{"compound": "As1 Cd3 Cl3", "space_group": "No. 6", "method": "r2SCAN", "conventional cell volume [Å³]": 218.6, "number of formula units Z": 1}
{"compound": "Be1 Ca1 N4 Si2", "space_group": "No. 82", "method": "r2SCAN", "cell volume (16 atoms) [Å³]": 165.3}
{"compound": "CuPt-ordered Ga2AsSb", "method": "PBEsol", "unit cell volume (hexagonal axes) [Å³]": 307.4, "number of formula units Z": 3}
{"compound": "triple perovskite Ba3NiNb2O9", "method": "PBEsol", "unit cell volume [Å³]": 198.2, "number of atoms in the cell": 15}
{"compound": "B4 N1 P3", "space_group": "No. 25", "method": "PBE", "cell volume (8 atoms) [Å³]": 82.00, "volume per atom [Å³]": 10.25}
{"compound": "B6 Mg1 Y2", "space_group": "No. 191", "method": "r2SCAN", "volume of the conventional unit cell [Å³]": 102.6, "number of atoms in the cell": 9}
{"compound": "MoTe2", "space_group": "P63mc", "method": "LDA", "volume of the unit cell (Z = 4) [Å³]": 290.8}
{"compound": "H4 Na1 Rb3", "space_group": "No. 47", "method": "LDA", "volume of the conventional unit cell [Å³]": 172.7, "number of formula units Z": 1, "volume per atom [Å³]": 21.59}
{"compound": "VCuAl", "space_group": "P4/nmm", "method": "r2SCAN", "unit cell volume (6 atoms) [Å³]": 79.39}
{"compound": "Os3 Re1", "space_group": "No. 194", "method": "PBEsol", "unit-cell volume [Å³]": 112.2, "number of formula units Z": 2}
{"compound": "Ge1 Pt4 Sn3 Y4", "space_group": "No. 215", "method": "PBEsol", "cell volume (12 atoms) [Å³]": 277.1}
{"compound": "N1 Ni1 V3", "space_group": "No. 221", "method": "PBEsol", "conventional cell volume [Å³]": 56.14, "number of atoms in the cell": 5}
{"compound": "As1 F1 Na4", "space_group": "No. 166", "method": "PBE", "unit cell volume (hexagonal axes, Z = 3) [Å³]": 380.5}
{"compound": "Co2 I1 Mg2", "space_group": "No. 194", "method": "r2SCAN", "cell volume (Z = 2) [Å³]": 203.3, "volume per atom [Å³]": 20.33}
{"compound": "WMo2N3", "space_group": "P-6m2", "method": "PET-OMat-S (machine-learned potential)", "unit cell volume (Z = 2) [Å³]": 121.2}
{"compound": "Ge4 Zr3", "space_group": "No. 63", "method": "PBEsol", "cell volume [Å³]": 512.0, "number of atoms in the cell": 28}
{"compound": "B1 Pt2 Ta1", "space_group": "No. 62", "method": "r2SCAN", "cell volume V [Å³]": 217.1, "number of formula units Z": 4}
{"compound": "Cu13 Si2", "space_group": "No. 2", "method": "r2SCAN+rVV10", "volume of the conventional unit cell [Å³]": 171.3, "number of atoms in the cell": 15}
{"compound": "Be2 O3 S3 Sc1 W1", "space_group": "No. 1", "method": "HSE06", "unit-cell volume (Z = 1) [Å³]": 132.0, "volume per atom [Å³]": 13.20}
{"compound": "Al1 As3 Ga2", "space_group": "No. 119", "method": "PBEsol", "unit cell volume [Å³]": 273.5, "number of formula units Z": 2}
{"compound": "Ba1 Cd1 O2", "space_group": "No. 62", "method": "PBEsol", "volume of the conventional unit cell (Z = 4) [Å³]": 265.4}
{"compound": "TiRuIr2O8", "space_group": "Imm2", "method": "HSE06", "unit-cell volume (Z = 2) [Å³]": 249.9}
{"compound": "Al1 Co1 Cu1 Pt1", "space_group": "No. 99", "method": "PET-OMat-S (machine-learned potential)", "cell volume (4 atoms) [Å³]": 51.72, "volume per atom [Å³]": 12.93}
{"compound": "GaTa", "space_group": "Cmmm", "method": "r2SCAN", "volume of the conventional unit cell (Z = 2) [Å³]": 65.84, "volume per atom [Å³]": 16.46}
{"compound": "Pt4 Si7", "space_group": "No. 62", "method": "r2SCAN", "cell volume V [Å³]": 714.1, "number of atoms in the cell": 44}
{"compound": "Ge1 Sr1 Zn1", "space_group": "No. 187", "method": "optPBE-vdW", "unit cell volume (Z = 1) [Å³]": 76.16}
{"compound": "Al3 Ge2 In3 Sc3 Sn1", "space_group": "No. 2", "method": "r2SCAN", "unit cell volume (12 atoms) [Å³]": 239.4, "volume per atom [Å³]": 19.95}
{"compound": "NbRuN", "space_group": "P4/nmm", "method": "BEEF-vdW", "unit-cell volume [Å³]": 73.24, "number of atoms in the cell": 6}
{"compound": "LuAlO3", "space_group": "Pnma", "method": "r2SCAN+D4", "cell volume [Å³]": 197.0, "number of atoms in the cell": 20, "volume per atom [Å³]": 9.850}
{"compound": "Al5 W1", "space_group": "No. 182", "method": "LDA", "unit cell volume [Å³]": 178.7, "number of atoms in the cell": 12}
{"compound": "Au1 Br2 Cs3", "space_group": "No. 71", "method": "PET-OMat-S (machine-learned potential)", "cell volume V [Å³]": 610.2, "number of atoms in the cell": 12}
{"compound": "MgS", "space_group": "P63mc", "method": "PBEsol", "volume of the unit cell (8 atoms) [Å³]": 180.5}